Computed values

potassium strontium magnesium iodide (K2SrMgI6) [Cmc21] / r2SCAN meta-GGA / E_form: -1.63 eV atom⁻¹